First-principles data

SnPtS4 (P3m1, #156), neutral S on the Pt site (S_{Pt}), relative to the pure elements, supercell of 24 atoms by rev-vdW-DF2 → E_form 2.36 eV
Mn(SeO3)2 (P21/c, #14), (001) facet, outermost layer half a layer of Mn, subsurface O by r2SCAN+U → Mn magnetic moment (topmost sites, within atomic spheres) 3.22 μB